DFT results

With DFT (r2SCAN), we obtain for Ba2CuZn7 (space group P-4m2) an unscreened Drude ħω_p of 4.48 eV, a lowest unscreened intraband plasma energy over electric-field directions of 3.86 eV, a lowest plasmon energy of 10.05 eV, a plasmonic FOM (−Re ε/Im ε) at 633 nm of 0.67, a solar absorptance of an opaque sample of 32 % and a daylight transmittance of a 10 nm film of 28 %.
Calculations on As2 Co2 Sc1 (space group P4/nmm, tetragonal) with DFT (r2SCAN) yield an unscreened Drude ħω_p of 4.06 eV, a lowest unscreened intraband plasma energy over electric-field directions of 2.90 eV, a lowest plasmon energy of 19.61 eV, a solar absorptance of an opaque sample of 47 %, a daylight transmittance of a 10 nm film of 23 % and a spectral width of the indefinite-permittivity range of 0.00 eV.
Calculations on Cu1 Sc1 Zn2 (space group Cmcm, orthorhombic) with DFT (r2SCAN) yield an unscreened Drude ħω_p of 4.58 eV, a lowest unscreened intraband plasma energy over electric-field directions of 3.93 eV, a lowest plasmon energy of 13.10 eV, a plasmonic FOM (−Re ε/Im ε) at 633 nm of 0.19, a solar absorptance of an opaque sample of 36 % and a daylight transmittance of a 10 nm film of 21 %.
Calculations on SnBi (space group P4/nmm) with r2SCAN+rVV10 yield an unscreened Drude ħω_p of 5.89 eV, a lowest unscreened intraband plasma energy over electric-field directions of 3.92 eV, a lowest plasmon energy of 13.28 eV, a plasmonic FOM (−Re ε/Im ε) at 633 nm of 0.30, a solar absorptance of an opaque sample of 36 % and a daylight transmittance of a 10 nm film of 15 %.
With r2SCAN+rVV10, we obtain for SrRhSb (space group P21/c) an unscreened Drude ħω_p of 2.00 eV, a lowest unscreened intraband plasma energy over electric-field directions of 1.57 eV, a lowest plasmon energy of 12.39 eV, a solar absorptance of an opaque sample of 50 %, a daylight transmittance of a 10 nm film of 33 % and a spectral width of the indefinite-permittivity range of 0.00 eV.
With DFT (r2SCAN), we obtain for BiU2N2 (space group I4/mmm) an unscreened Drude ħω_p of 1.76 eV, a lowest plasmon energy of 16.38 eV, a solar absorptance of an opaque sample of 55 %, a daylight transmittance of a 10 nm film of 27 % and an average imaginary part of the interband relative permittivity (800–2500 nm) of 18.
Calculations on Rh5 Ta1 Ti6 (space group Immm, orthorhombic) with DFT (r2SCAN) yield an unscreened Drude ħω_p of 3.67 eV, a lowest unscreened intraband plasma energy over electric-field directions of 2.90 eV, a lowest plasmon energy of 12.35 eV, a plasmonic FOM (−Re ε/Im ε) at 633 nm of 0.27, a solar absorptance of an opaque sample of 37 % and a daylight transmittance of a 10 nm film of 19 %.
With DFT (r2SCAN), we obtain for Ag1 Ca1 La1 Pt1 (space group Amm2, orthorhombic) an unscreened Drude ħω_p of 3.75 eV, a lowest unscreened intraband plasma energy over electric-field directions of 3.25 eV, a lowest plasmon energy of 11.03 eV, a plasmonic FOM (−Re ε/Im ε) at 633 nm of 0.14, a solar absorptance of an opaque sample of 44 % and a daylight transmittance of a 10 nm film of 38 %.
Calculations on Al2 Fe3 W1 (space group P4/mmm, tetragonal) with DFT (r2SCAN) yield an unscreened Drude ħω_p of 3.17 eV, a lowest unscreened intraband plasma energy over electric-field directions of 2.15 eV, a lowest plasmon energy of 21.41 eV, a solar absorptance of an opaque sample of 45 %, a daylight transmittance of a 10 nm film of 25 % and a spectral width of the indefinite-permittivity range of 0.00 eV.
With DFT (r2SCAN), we obtain for Ni2 Pt1 Zr1 (space group Cmcm, orthorhombic) an unscreened Drude ħω_p of 2.50 eV, a lowest unscreened intraband plasma energy over electric-field directions of 2.12 eV, a lowest plasmon energy of 14.26 eV, a solar absorptance of an opaque sample of 40 %, a daylight transmittance of a 10 nm film of 13 % and a spectral width of the indefinite-permittivity range of 0.00 eV.
With DFT (r2SCAN), we obtain for Ca2 Ir1 Rh3 (space group P63/mmc, hexagonal) an unscreened Drude ħω_p of 4.46 eV, a lowest unscreened intraband plasma energy over electric-field directions of 3.87 eV, a lowest plasmon energy of 10.02 eV, a plasmonic FOM (−Re ε/Im ε) at 633 nm of 0.24, a solar absorptance of an opaque sample of 36 % and a daylight transmittance of a 10 nm film of 23 %.
With DFT (r2SCAN), we obtain for cubic SrNbO3 an unscreened Drude ħω_p of 4.81 eV, a lowest plasmon energy of 2.24 eV, a width of the transparent region above the plasmon frequency of 0.51 eV, a plasmonic FOM (−Re ε/Im ε) at 633 nm of 5.3, a solar absorptance of an opaque sample of 34 % and a daylight transmittance of a 10 nm film of 97 %.
With DFT (r2SCAN), we obtain for Rh4 Sc4 Y3 (space group Immm, orthorhombic) an unscreened Drude ħω_p of 2.43 eV, a lowest unscreened intraband plasma energy over electric-field directions of 2.05 eV, a lowest plasmon energy of 10.76 eV, a solar absorptance of an opaque sample of 46 %, a daylight transmittance of a 10 nm film of 31 % and a spectral width of the indefinite-permittivity range of 0.00 eV.
With DFT (r2SCAN), we obtain for Ag2 Ga1 Pd1 Y4 (space group R-3m, rhombohedral) an unscreened Drude ħω_p of 4.15 eV, a lowest unscreened intraband plasma energy over electric-field directions of 4.00 eV, a lowest plasmon energy of 11.73 eV, a plasmonic FOM (−Re ε/Im ε) at 633 nm of 0.17, a solar absorptance of an opaque sample of 44 % and a daylight transmittance of a 10 nm film of 42 %.
Calculations on In3 Mg6 Sr2 (space group P-62m, hexagonal) with DFT (r2SCAN) yield an unscreened Drude ħω_p of 3.67 eV, a lowest unscreened intraband plasma energy over electric-field directions of 2.92 eV, a lowest plasmon energy of 10.38 eV, a plasmonic FOM (−Re ε/Im ε) at 633 nm of 0.48, a solar absorptance of an opaque sample of 34 % and a daylight transmittance of a 10 nm film of 29 %.
With DFT (r2SCAN), we obtain for HfZrFeIr (space group F-43m) an unscreened Drude ħω_p of 4.00 eV, a lowest plasmon energy of 13.33 eV, a solar absorptance of an opaque sample of 45 %, a daylight transmittance of a 10 nm film of 25 % and an average imaginary part of the interband relative permittivity (800–2500 nm) of 34.
Calculations on Ca1 Ga2 Ni2 (space group I4/mmm, tetragonal) with DFT (r2SCAN) yield an unscreened Drude ħω_p of 4.84 eV, a lowest unscreened intraband plasma energy over electric-field directions of 4.78 eV, a lowest plasmon energy of 13.90 eV, a plasmonic FOM (−Re ε/Im ε) at 633 nm of 0.59, a solar absorptance of an opaque sample of 35 % and a daylight transmittance of a 10 nm film of 36 %.
Calculations on Ag2 In1 Rh1 (space group P4/mmm, tetragonal) with DFT (r2SCAN) yield an unscreened Drude ħω_p of 4.53 eV, a lowest unscreened intraband plasma energy over electric-field directions of 3.44 eV, a plasmonic FOM (−Re ε/Im ε) at 633 nm of 0.14, a solar absorptance of an opaque sample of 42 %, a daylight transmittance of a 10 nm film of 31 % and a spectral width of the indefinite-permittivity range of 0.00 eV.
With DFT (r2SCAN), we obtain for Fe2 Ti2 Zn1 (space group Immm, orthorhombic) an unscreened Drude ħω_p of 3.81 eV, a lowest unscreened intraband plasma energy over electric-field directions of 3.20 eV, a lowest plasmon energy of 14.84 eV, a solar absorptance of an opaque sample of 42 %, a daylight transmittance of a 10 nm film of 20 % and a spectral width of the indefinite-permittivity range of 0.00 eV.
With DFT (r2SCAN), we obtain for Ca1 Ga5 Ru1 (space group P4/mmm, tetragonal) an unscreened Drude ħω_p of 4.76 eV, a lowest unscreened intraband plasma energy over electric-field directions of 4.67 eV, a lowest plasmon energy of 14.51 eV, a plasmonic FOM (−Re ε/Im ε) at 633 nm of 0.14, a solar absorptance of an opaque sample of 38 % and a daylight transmittance of a 10 nm film of 19 %.
Calculations on C1 S3 Y4 (space group Cmmm, orthorhombic) with DFT (r2SCAN) yield an unscreened Drude ħω_p of 3.73 eV, a lowest unscreened intraband plasma energy over electric-field directions of 3.63 eV, a lowest plasmon energy of 17.38 eV, a solar absorptance of an opaque sample of 55 %, a daylight transmittance of a 10 nm film of 67 % and a spectral width of the indefinite-permittivity range of 0.00 eV.
With r2SCAN+rVV10, we obtain for Ba2SrLaSe4 (space group P2/m) an unscreened Drude ħω_p of 2.99 eV, a lowest unscreened intraband plasma energy over electric-field directions of 2.82 eV, a lowest plasmon energy of 1.25 eV, an onset of interband transitions of 0.69 eV, a width of the transparent region above the plasmon frequency of 0.15 eV and a solar absorptance of an opaque sample of 74 %.
With DFT (r2SCAN), we obtain for Rh4 Sn6 Sr1 (space group I-42m, tetragonal) an unscreened Drude ħω_p of 2.87 eV, a lowest unscreened intraband plasma energy over electric-field directions of 1.91 eV, a lowest plasmon energy of 14.38 eV, a solar absorptance of an opaque sample of 51 %, a daylight transmittance of a 10 nm film of 18 % and a spectral width of the indefinite-permittivity range of 0.00 eV.
With DFT (r2SCAN), we obtain for Ca1 Ge3 Pt4 Sr2 (space group P-4m2, tetragonal) an unscreened Drude ħω_p of 3.74 eV, a lowest unscreened intraband plasma energy over electric-field directions of 3.22 eV, a lowest plasmon energy of 13.34 eV, a plasmonic FOM (−Re ε/Im ε) at 633 nm of 0.56 and a solar absorptance of an opaque sample of 45 %.
With DFT (r2SCAN), we obtain for Ga1 Mg1 Pd4 Sc2 (space group R-3m, rhombohedral) an unscreened Drude ħω_p of 5.60 eV, a lowest plasmon energy of 12.13 eV, a plasmonic FOM (−Re ε/Im ε) at 633 nm of 0.51, a solar absorptance of an opaque sample of 36 %, a daylight transmittance of a 10 nm film of 50 % and a spectral width of the indefinite-permittivity range of 0.00 eV.
Calculations on Sc2 Zr1 (space group R32, rhombohedral) with DFT (r2SCAN) yield an unscreened Drude ħω_p of 2.35 eV, a lowest unscreened intraband plasma energy over electric-field directions of 2.22 eV, a lowest plasmon energy of 8.04 eV, a solar absorptance of an opaque sample of 43 %, a daylight transmittance of a 10 nm film of 21 % and a spectral width of the indefinite-permittivity range of 0.00 eV.
With DFT (r2SCAN), we obtain for Mg2MnNi3 (space group P63/mmc) an unscreened Drude ħω_p of 3.87 eV, a lowest unscreened intraband plasma energy over electric-field directions of 3.68 eV, a lowest plasmon energy of 12.09 eV, a plasmonic FOM (−Re ε/Im ε) at 633 nm of 0.33, a solar absorptance of an opaque sample of 39 % and a daylight transmittance of a 10 nm film of 25 %.
With DFT (r2SCAN), we obtain for MgPd2Ga (space group Cmcm) an unscreened Drude ħω_p of 7.13 eV, a lowest unscreened intraband plasma energy over electric-field directions of 6.90 eV, a lowest plasmon energy of 12.57 eV, a plasmonic FOM (−Re ε/Im ε) at 633 nm of 1.7, a solar absorptance of an opaque sample of 26 % and a daylight transmittance of a 10 nm film of 56 %.
With DFT (r2SCAN), we obtain for CaPd5In2 (space group I4/mmm) an unscreened Drude ħω_p of 4.95 eV, a lowest unscreened intraband plasma energy over electric-field directions of 4.84 eV, a lowest plasmon energy of 11.02 eV, a plasmonic FOM (−Re ε/Im ε) at 633 nm of 0.47, a solar absorptance of an opaque sample of 39 % and a daylight transmittance of a 10 nm film of 33 %.
With DFT (r2SCAN), we obtain for Y2NiGa (space group P21/m) an unscreened Drude ħω_p of 2.71 eV, a lowest unscreened intraband plasma energy over electric-field directions of 2.12 eV, a lowest plasmon energy of 13.65 eV, a plasmonic FOM (−Re ε/Im ε) at 633 nm of 0.23, a solar absorptance of an opaque sample of 42 % and a daylight transmittance of a 10 nm film of 31 %.
Calculations on Pd9 Sn1 Ti2 (space group P4/mmm, tetragonal) with DFT (r2SCAN) yield an unscreened Drude ħω_p of 2.12 eV, a lowest unscreened intraband plasma energy over electric-field directions of 1.59 eV, a plasmonic FOM (−Re ε/Im ε) at 633 nm of 0.04, a solar absorptance of an opaque sample of 36 %, a daylight transmittance of a 10 nm film of 11 % and a spectral width of the indefinite-permittivity range of 0.00 eV.
Calculations on Sn3 Th5 (space group P63/mcm, hexagonal) with DFT (r2SCAN) yield an unscreened Drude ħω_p of 2.82 eV, a lowest unscreened intraband plasma energy over electric-field directions of 2.31 eV, a lowest plasmon energy of 14.37 eV, a plasmonic FOM (−Re ε/Im ε) at 633 nm of 0.07, a solar absorptance of an opaque sample of 42 % and a daylight transmittance of a 10 nm film of 21 %.